Calculated properties

| Crystal | Symmetry | Method | Remark | Result | measured |
|---|---|---|---|---|---|
| BaCaAg3 | Cmcm | r2SCAN | - | calculated density 5.83 g/cm³; formation energy with respect to competing phases 17 meV/atom; E_coh per atom 2.83 eV per atom; D(EF) 0.48 per eV per atom | - |
| Sn2GeAs2 | R-3m | vdW-DF3-opt2 | - | calculated density 6.37 g/cm³; formation energy with respect to competing phases 70 meV/atom; D(EF) 0.31 per eV per atom | - |
| InSi6 | P-3m1 | r2SCAN | - | calculated density 3.15 g/cm³; formation energy with respect to competing phases 10 meV/atom; E_coh per atom 4.33 eV per atom; D(EF) 0.08 per eV per atom | - |
| Rb3Ca2VMo2O12 | C2/c | r2SCAN | - | calculated density 3.42 g/cm³; formation energy with respect to competing phases 29 meV/atom; E_coh per atom 5.41 eV per atom | - |
| V2CuSn | Imm2 | r2SCAN | - | calculated density 7.63 g/cm³; formation energy with respect to competing phases 192 meV/atom; E_coh per atom 4.06 eV per atom; D(EF) 0.56 per eV per atom | - |
| BiGeSe4 | Pbcn | r2SCAN+rVV10 | - | calculated density 5.96 g/cm³; formation energy with respect to competing phases 17 meV/atom; E_coh per atom 3.22 eV per atom | - |
| tetradymite (Bi2Te2S) | R-3m | vdW-DF-cx | - | calculated density 7.56 g/cm³; formation energy with respect to competing phases -13 meV/atom | density = 7.3 g/cm³ (tetradymite) |
| YBeSi | P-6m2 | r2SCAN | - | calculated density 3.97 g/cm³; formation energy with respect to competing phases -57 meV/atom; E_coh per atom 4.90 eV per atom; D(EF) 0.39 per eV per atom | - |
| Ni3SiO5 | R-3 | r2SCAN+U | - | calculated density 4.41 g/cm³ | - |
| Au2ThF8 | P-1 | r2SCAN+rVV10 | - | calculated density 7.96 g/cm³; formation energy with respect to competing phases 86 meV/atom; E_coh per atom 4.44 eV per atom | - |
| a-Al-Si-B-O-N (cation ratio Al:Si:B = 78:16:6, N/(N+O) = 0.35) | - | r2SCAN+rVV10 | a learned potential made the glass | mass density (ρ) 3.026 g/cm³; modulus of elasticity in tension 176.075 GPa; mean cation coordination number 4.257; average bond length 1.800 Å; energy of formation from the elements -2.418 eV per atom | - |
| a-SiCaPBOx (Si:Ca:P:B = 52:29:11:8) | - | r2SCAN+rVV10 | a learned potential made the glass | mass density (ρ) 2.57 g/cm³ | - |
| BeAl2Se4 | Fd-3m | r2SCAN | - | calculated density 4.59 g/cm³; formation energy with respect to competing phases 64 meV/atom; E_coh per atom 3.95 eV per atom | - |
| Pd4Te3SeCl8 | Cm | r2SCAN+D3(BJ) | - | calculated density 5.234 g/cm³; average nearest-neighbor distance 2.492 Å; unit-cell parameter a 13.24 Å; b lattice parameter 7.595 Å; cell parameter along the c axis 8.382 Å; β angle of the conventional unit cell 118.2 ° | - |
| BNH5Br | Cmc21 | HSE06+D3 | - | calculated density 2.070 g/cm³; average nearest-neighbor distance 1.220 Å; unit-cell parameter a 6.838 Å; b lattice parameter 6.181 Å; cell parameter along the c axis 8.332 Å; mean distance between the Br site and its first-shell neighbors 2.071 Å | - |
| In2V2O7 | C2/m | r2SCAN+U | - | calculated density 5.02 g/cm³ | - |
| Y3MnSi5 | P-62m | r2SCAN | - | calculated density 4.46 g/cm³; formation energy with respect to competing phases 46 meV/atom; E_coh per atom 4.99 eV per atom; D(EF) 0.26 per eV per atom | - |
| amorphous Ge38As23Te39 | - | r2SCAN+rVV10 | a learned potential made the glass | mass density (ρ) 5.333 g/cm³; modulus of elasticity in tension 29.284 GPa; CN_avg 3.047; average bond length 2.609 Å; energy of formation from the elements 0.077 eV per atom | - |
| NdB3N4 | P-62c | r2SCAN | - | calculated density 5.38 g/cm³; formation energy with respect to competing phases 117 meV/atom | - |
| amorphous Zr–Ti–Si alloy (50 at.% Zr, 19 at.% Ti and 31 at.% Si) | - | r2SCAN | a learned potential made the glass | mass density (ρ) 5.52 g/cm³ | - |
| Ba2TiPbO6 | P4/mmm | r2SCAN | - | calculated density 7.267 g/cm³; average nearest-neighbor distance 2.186 Å; unit-cell parameter a 4.158 Å; cell parameter along the c axis 8.271 Å; mean Pb-site bond distance (CN = 6) 2.124 Å | - |
| MgPd2 | I4/mmm | r2SCAN | - | calculated density 8.59 g/cm³; formation energy with respect to competing phases 60 meV/atom; E_coh per atom 3.83 eV per atom; D(EF) 0.30 per eV per atom | - |
| PbCdSn2Te4 | I4/mmm | r2SCAN | - | calculated density 6.961 g/cm³; average nearest-neighbor distance 3.093 Å; unit-cell parameter a 6.365 Å; cell parameter along the c axis 12.57 Å; mean Te-site bond distance (CN = 6) 3.170 Å | - |
| Mn2CoPo3 | I-4m2 | r2SCAN | - | calculated density 6.71 g/cm³; E_coh per atom 3.03 eV per atom | - |
| NiHfTe | P4/nmm | r2SCAN+rVV10 | - | calculated density 9.72 g/cm³; E_coh per atom 5.14 eV per atom; D(EF) 0.504 per eV per atom | - |
| Pd5Ag2As | I4/mmm | r2SCAN | - | calculated density 10.91 g/cm³; average nearest-neighbor distance 2.695 Å; unit-cell parameter a 4.249 Å; cell parameter along the c axis 13.87 Å; mean As-site bond distance (CN = 12) 2.771 Å | - |
| CoNiPt | Cmcm | r2SCAN | - | calculated density 13.87 g/cm³; formation energy with respect to competing phases 38 meV/atom; E_coh per atom 5.10 eV per atom; D(EF) 0.92 per eV per atom | - |
| Hf2Ru12P7 | P-6 | r2SCAN | - | calculated density 10.28 g/cm³; formation energy with respect to competing phases -95 meV/atom; E_coh per atom 6.09 eV per atom; D(EF) 0.13 per eV per atom | - |
| Nb4VW3 | Pmmm | r2SCAN | - | calculated density 12.1 g/cm³ | - |
| CaPtF5 | C2/c | r2SCAN | - | calculated density 4.92 g/cm³ | - |
| GeMoO4 | P-421m | r2SCAN | - | calculated density 6.27 g/cm³; formation energy with respect to competing phases 53 meV/atom; E_coh per atom 5.39 eV per atom; D(EF) 0.06 per eV per atom | - |
| CsYMnSe3 | Cmcm | r2SCAN | - | calculated density 4.56 g/cm³; formation energy with respect to competing phases -9 meV/atom; E_coh per atom 4.30 eV per atom | - |